First-principles data

[DD-RSH-CAM] Al2Ca3O12Si3 in Ia-3d, no. 230, substitutional N impurity at the O site (remark: further charges may be stable): trap level E_t − E_v (3+/2+) = 1.28 eV, trap depth E_c − E_t (3+/2+) = 7.90 eV, trap level E_t − E_v (2+/+) = 2.65 eV, trap depth E_c − E_t (2+/+) = 6.53 eV, trap level E_t − E_v (+/0) = 3.12 eV, trap depth E_c − E_t (+/0) = 6.06 eV
[r2SCAN+rVV10] FrLa2AgS4 in Cmcm: conduction-band effective mass = 0.91 m_e
[r2SCAN] Au2MgO16S4 in Fdd2, no. 43: density of states effective mass for electrons = 17 m_e, effective conduction band density of states (300 K) = 1.8e+21 cm^-3, CB1–CB2 separation = 0.00 eV, effective mass of a hole (m*_h) = 12 m_e, effective hole mass for density of states calculations = 7.8 m_e, effective density of states in the valence band at 300 K = 5.5e+20 cm^-3
[r2SCAN] O6Se2Te in P21/c, no. 14: electric field gradient (EFG) V_zz at tellurium nuclei = 7.33 ×10²¹ V/m², η_Q(Te) = 0.61, electric field gradient (EFG) V_zz at selenium nuclei = -35.2 ×10²¹ V/m², η_Q(Se) = 0.03
[r2SCAN] AlGa17Zn11 in Cm, no. 8: Ga–Ga nearest-neighbor distance = 2.55 Å, d_NN(Zn–Ga) = 2.59 Å, Zn–Zn nearest-neighbor distance = 2.63 Å, d_NN(Ga–Al) = 2.64 Å
[r2SCAN] FH2ORb in Pnma, no. 62, substitutional Se impurity at the F site, 1 in 8: substitution energy E_sub = 5.45 eV
[r2SCAN] CeO4Sr2 in Pbam, no. 55, (110) surface, terminated by Sr over O: occupied surface-state energy relative to the VBM = 0.21 eV, isotropic surface stress f (tensile positive) = -0.2 N/m
[r2SCAN+U+rVV10] Cl7IV3 in P3m1, no. 156: normalized volume derivative of the magnetic moment, (V/M)(dM/dV) = 0.04, bulk modulus B = 14.4 GPa
[r2SCAN with HSE06 band edges] Mg2GeSe4 in Pnma, Mn on Mg's site, site 4a at 0 0 0: PL band width W(300 K) for electron capture by the +1 state = 0.35 eV
[r2SCAN+rVV10 with HSE06 band edges] As2CuGa3Te2 in P-4m2, no. 115, Te-on-As antisite, in the growth that favours it most: defect formation energy at the valence band maximum (q = +1) = 0.20 eV, defect formation energy at the valence band maximum (q = 0) = 1.12 eV, defect formation energy at the valence band maximum (q = -1) = 2.56 eV
[r2SCAN] AgFe4Zr5 in P4/mmm, no. 123 (remark: metallic, and in good metals electrons carry most of the heat): ratio of bulk modulus to shear modulus = 2.82, compressional wave velocity = 4.80 km s⁻¹, shear sound velocity = 2.36 km s⁻¹, average sound velocity = 2.65 km s⁻¹, θ_Debye = 306 K, lower limit of lattice thermal conductivity = 0.80 W/mK
[r2SCAN] Ga4Pd2Sc3 in C2/m, no. 12: density of states at the Fermi level = 0.32 per eV per atom
[r2SCAN+rVV10 with HSE06 band edges] Rh(001) deposited on Pb-terminated PbTiO3(100): φ_Bn = 1.45 eV
[r2SCAN] Nb7Zr in P4/mmm, no. 123, (001) surface: surface formation energy = 1.78 J/m²
[r2SCAN] P3SSc8Te4 in R-3m, no. 166: ε_2^inter(0.5 eV) = 27, ε_2^inter(0.75 eV) = 9.1, ε_2^inter(1 eV) = 3.8, ε_2^inter(1.25 eV) = 4.8, ε_2^inter(1.5 eV) = 6.9, ε_2^inter(2 eV) = 10
[HSE06] HfSbY in P4/nmm, no. 129: min. optical phonon freq. at Γ (imag. as negative) = 90.34 cm^-1
[r2SCAN] Ag4Au2Sr3 in C2/m, no. 12: density of states at the Fermi energy including spin-orbit interaction = 0.34 per eV per atom
[r2SCAN] BiC2GaSc4 in P-6m2, no. 187: unscreened intraband plasma energy = 4.37 eV, minimum unscreened ħω_p over polarizations = 0.50 eV, lowest plasmon frequency = 13.15 eV, α_s (opaque sample) = 47 %, luminous transmittance of a 10 nm thick film = 34 %, spectral width of the hyperbolic regime = 0.34 eV
[r2SCAN] CSbTa3 in Cmcm, no. 63 (remark: metallic, and in good metals electrons carry most of the heat): ratio of bulk modulus to shear modulus = 2.36, compressional wave velocity = 4.52 km s⁻¹, shear sound velocity = 2.35 km s⁻¹, average sound velocity = 2.63 km s⁻¹, θ_Debye = 310 K, lower limit of lattice thermal conductivity = 0.80 W/mK
[HSE06] FrO4Pu in P4/mmm, no. 123: theoretical electronic band gap = 2.29 eV
[SOGGA] Mg2CdCo4O7 in R3m (remark: doubtful: it includes the strain energy of another functional's geometry): ΔE_f = -1.17 eV per atom
[r2SCAN+rVV10 with HSE06 band edges] C2/c YNbO4(010) on P63/mmc YCuO2(10-10): valence band offset of YNbO4 with respect to YCuO2 = -1.84 eV, conduction band offset of YNbO4 with respect to YCuO2 = -0.582 eV
[PBEsol] AuO in C2/c, no. 15: mean density of states in a window of roughly ±0.2 eV centred on E_F = 0.255 states/eV per atom
[r2SCAN] ORaSZn in Cmcm, no. 63: volume = 20.7 A^3/atom